{"formula": "SrZnPF", "sg": "P4/nmm", "xc": "HSE06 with spin–orbit coupling", "Seebeck coefficient Sa of the undoped material at 900 K [μV/K]": -240, "intrinsic c-axis thermopower at 900 K [μV/K]": -952}